GGA-PBEsol gives Fe₂Rh₅Si [Pbam] a wavenumber of the lowest-lying optical phonon at the Brillouin zone centre (negative if imaginary) of 75.24 cm^-1. r²SCAN gives SrZr2NbN5 [Cmc21] an E_f of -1.56 eV per atom. r2SCAN+rVV10 predicts that Cs₃K₂NaI₆ [C2/m] has an average Bader volume of Cs of 41.5 Å³, an average Bader volume of K of 23.1 Å³, an average Bader volume of Na of 11.3 Å³ and an average Bader volume of I of 62.4 Å³. r²SCAN gives Ti₃Ni₄ [R-3] (remark: has imaginary modes; without LO-TO splitting) a highest phonon wavenumber at q = 0 (without LO–TO splitting) of 290 cm^-1. r²SCAN predicts that La2SnO [I-42d] has a calculated density of 6.21 g/cm3, an energy above the convex hull of competing phases of 193 meV per atom and a cohesive energy (E_coh) of 5.38 eV per atom. AM05 gives rock-salt TaC [Fm-3m] (-0.5% equibiaxial strain in (110)) a wavenumber of the lowest-lying optical phonon at the Brillouin zone centre (negative if imaginary) of 571.2 cm^-1. r²SCAN gives La₈Rh₅Au [I-4] a mean Bader charge on lanthanum atoms of 1.25 e, a mean Bader charge on rhodium atoms of -1.71 e and a mean Bader charge on gold atoms of -1.48 e. r²SCAN predicts that NaUVO6 [P21/c] has a shear elastic modulus of 21.4 GPa, an E-modulus of 53.4 GPa, a Poisson ratio (ν) of 0.25, a calculated density of 5.21 g/cm3, a bulk modulus B of 15.3 GPa and a universal elastic anisotropy index of 8.5. r²SCAN predicts that SrPd₂InSn [P4/nmm] has a real part of the relative permittivity at 633 nm of -9.9 and an imaginary part of the dielectric function at 633 nm of 7.6. r2SCAN+rVV10 gives Co(0001) on SiO2(001) (α-cristobalite structure) an interfacial separation of 1.55 Å. r2SCAN with HSE06 band edges predicts that interstitial Hf in Hf3TiO8 [I-42m] (remark: further charges may be stable) has a reorganization energy for hole capture by the q = +3 defect of 0.78 eV, a mean phonon energy of the q → q + 1 hole-capture transition with q = +3 of 73 meV, a lower bound on the Huang–Rhys factor S for hole capture in charge state +3 of 10.7 and a PL band width W(300 K) for hole capture by the +3 state of 0.60 eV. HSE gives a substitutional selenium impurity at the indium site in InGaZnO₄ glass (averaged over sites) (remark: this method failed its lab check; a learned potential made the glass) an ε(+2/+1) − Ev of 0.48 eV, an Ec − ε(+2/+1) of 2.21 eV and an Ec − ε(+3/+1) of 1.80 eV. r2SCAN+rVV10 gives RbFeCrTe3 [P21/m] a spontaneous magnetization of 0.056 T and a P(EF) of -19 %. r²SCAN predicts that SrTiPt [P4/nmm] has a calculated density of 7.345 g/cm3, a mean distance to the closest neighbouring atom of 2.854 Å, an a-axis length of 4.499 Å, a length of lattice vector c of 7.385 Å and an avg. NN distance at the Ti site (4 neighbors) of 2.565 Å. r2SCAN+rVV10 gives K₃InCl₆ [P2₁/c] a stiffness matrix element C44 of 12.1 GPa, a stiffness matrix element C55 of 9.8 GPa, a stiffness matrix element C66 of 8.8 GPa, a stiffness matrix element C15 of -0.8 GPa, a stiffness matrix element C25 of -0.6 GPa and a stiffness matrix element C35 of 0.1 GPa. r2SCAN+rVV10 gives CaLa₂As₃ [P-3m1] a closest La–As contact distance of 3.02 Å and a closest Ca–As contact distance of 3.05 Å.